First-principles data

Task: estimate the r²SCAN+rVV10 result for ordered Si0.25Ge0.75 in R3m ((0001) in-plane biaxial strain of -1.5%).
Answer: calculated lowest direct band-gap energy E_dir 1.035 eV

Task: estimate the vdW-DF-cx result for the (110) surface of TlInF3 in C2/m (4.2 Å film).
Answer: valence band maximum below the vacuum level 6.38 eV

Task: estimate the HSE06 result for Si on In's site next to interstitial H in bixbyite In2O3 in Ia-3 (remark: shallow levels aren't counted).
Answer: stable charge state for all Fermi levels in the gap 2 e

Q: What does r²SCAN+rVV10 give for TaAg3S4 in Pmn2_1?
A: The density is 5.73 g cm⁻³, the energy relative to the most stable decomposition products is 14 meV atom⁻¹ and the cohesive energy is 4.28 eV/atom.

Task: estimate the r2SCAN result for Ho2CN2O2 in P-3m1.
Answer: total magnetic moment per atom 1.14 μB per atom

Task: estimate the r2SCAN result for InAuTm in P-62m (remark: metallic, and in good metals electrons carry most of the heat).
Answer: B/G ratio 2.19, compressional wave velocity 3.61 km s⁻¹, shear-wave speed cs 1.92 km s⁻¹, average sound velocity 2.15 km s⁻¹, ΘD 229 K and minimum lattice contribution to the thermal conductivity 0.53 W m-1 K-1

Q: What does r²SCAN+rVV10 give for CuRbSe in Pnma?
A: The formation energy from the elements is -0.79 eV/atom.

Task: estimate the r²SCAN+DMFT at 600 K with a fixed double counting, paramagnetic result for Mn2Nb3C in P4_132 (double counting: fixed, bands: r2scan, kelvin: 600).
Answer: band gap of the paramagnetic state from DMFT 0.0 eV, long-lived local magnetic moment (DMFT) 2.15 Bohr magnetons and DMFT instantaneous local magnetic moment 2.89 Bohr magnetons

Q: What does HSE06 give for AlMoB4 in P6/mmm (uniaxially strained by -0.8% along [1-100])?
A: The minimum optical phonon frequency ω_min at the Γ point (imaginary modes negative) is 136.3 cm^-1.

Task: estimate the r2SCAN result for Zn3Pd3Si in R-3m.
Answer: Pd 4d PDOS at EF (states/eV/Pd atom) 0.19, Zn 3d PDOS at EF (states/eV/Zn atom) 0.006 and Si 3p PDOS at EF (states/eV/Si atom) 0.52

Q: What does r2SCAN give for CuMn3Ti4 in P4/mmm?
A: The plasma energy is 3.69 eV, the root-mean-square Fermi velocity is 2.95 ×10⁵ m/s, the ρλ is 11.7 ×10⁻¹⁶ Ω m², the ħω_p,min is 3.36 eV, the ωp,max is 3.85 eV and the best-axis ρλ is 10.4 ×10⁻¹⁶ Ω m².

Q: What does r2SCAN give for InPt2Mg in Pmm2?
A: The optical dielectric constant (real part, 633 nm) is -8.6 and the ε2 at 633 nm is 14.

Task: estimate the r2SCAN result for TlSr2YCu2O7 in P4/mmm.
Answer: shortest Cu–O bond length 1.90 angstrom, shortest Tl–O bond length 2.08 angstrom, shortest Y–O bond length 2.39 angstrom and shortest Sr–O bond length 2.49 angstrom

Q: What does PBEsol give for SnInAu in C2/m?
A: The bulk modulus K is 64 GPa.

Q: What does r2SCAN give for Ca4AsPO in I4mm?
A: The elastic tensor component C11 is 143 GPa, the elastic tensor component C12 is 22.7 GPa, the elastic tensor component C13 is 31.4 GPa, the elastic tensor component C33 is 114 GPa, the elastic tensor component C44 is 42.7 GPa and the elastic tensor component C66 is 43.1 GPa.

Q: What does r2SCAN give for Al3Cu4PtNi2 in P3m1 (under 16 GPa)?
A: The volumetric strain is -9.112 %.

Q: What does r2SCAN give for K3AmSi2O7 in Cmcm?
A: The volume per atom is 16.2 A^3/atom.

Q: What does r2SCAN give for Mg6Rh5Pd in Cmmm?
A: The shortest Mg–Rh bond length is 2.67 angstrom and the shortest Mg–Pd bond length is 2.69 angstrom.

Task: estimate the r2SCAN result for SnScLa2C in P4/mmm.
Answer: absorptive part of the interband relative permittivity at 0.5 eV 13, absorptive part of the interband relative permittivity at 0.75 eV 21, absorptive part of the interband relative permittivity at 1 eV 20, absorptive part of the interband relative permittivity at 1.25 eV 19, absorptive part of the interband relative permittivity at 1.5 eV 16 and absorptive part of the interband relative permittivity at 2 eV 16

Task: estimate the r²SCAN+rVV10 result for C12H9Br2O4P in Pc.
Answer: calculated lowest direct bandgap 4.22 eV

Q: What does r²SCAN+rVV10 give for NiSe in R-3m?
A: The absorptive part of the interband relative permittivity at 3 eV is 2.0 and the absorptive part of the interband relative permittivity at 5 eV is 5.1.

Q: What does mBJ give for CdBeGeS3O in P1 ((010) in-plane biaxial strain of -1%)?
A: The calculated energy band gap is 3.19 eV.

Task: estimate the r2SCAN result for Hg2ZnMg3O6 in Pm.
Answer: formation energy from the elements -1.86 eV/atom

Q: What does r²SCAN+rVV10 give for PdTe2 in P-3m1?
A: The formation energy from the elements is -0.35 eV/atom.
Experimentally, PdTe2 (P-3m1) has a formation enthalpy of -75.75 kJ/mol (298.15 K, solution calorimetry).

Task: estimate the r2SCAN result for CaNb2S6 in P-62m.
Answer: volume per atom 23.5 A^3/atom

Task: estimate the AM05 result for Be4Se3O in P-43m (on the lattice of Be4S3O).
Answer: minimum optical phonon frequency ω_min at the Γ point (imaginary modes negative) 137.2 cm^-1, mean electronic dielectric constant ε∞ 6.563, zero-frequency electronic refractive index (directional average) 2.562 and optical birefringence (extraordinary minus ordinary) 0.000

Q: What does r2SCAN give for Ag5Zn2Al2 in P-1?
A: The elastic tensor component C45 is -5.1 GPa and the elastic tensor component C56 is 13.6 GPa.

Q: What does r2SCAN give for strontium nickel niobate in P-3m1?
A: The calculated energy band gap is 2.57 eV.

Q: What does r2SCAN give for ordered Cd0.5Zn0.5O in P-4m2 (evaluated at temperature T = 300 K)?
A: The median mean free path Λ of thermal energy carriers is 42 nm, the thermal-conductivity-weighted median phonon group velocity is 2.3 km s⁻¹ and the median relaxation time of heat-carrying phonons is 18 ps.

Q: What does r²SCAN+U give for ilmenite-type MnZnO3 (evaluated at temperature T = 600 K)?
A: The median mean free path Λ of thermal energy carriers is 20 nm, the thermal-conductivity-weighted median phonon group velocity is 3.9 km s⁻¹ and the median relaxation time of heat-carrying phonons is 4.3 ps.

Q: What does r2SCAN give for Ni3Er4Si in Pmm2?
A: The formation energy from the elements is -0.57 eV/atom.

Task: estimate the HSE06 result for alpha-ferrous sulfate.
Answer: calculated energy band gap 4.21 eV